Computed values

Task: estimate the LDA result for Hf2S4Se2Zr (P3m1).
Answer: unit cell volume 195.5 Å³ and number of formula units Z 1

Task: estimate the HSE06 result for F6PtZn (R-3).
Answer: volume of the conventional unit cell (hexagonal axes, Z = 3) 312.6 Å³ and volume per atom 13.02 Å³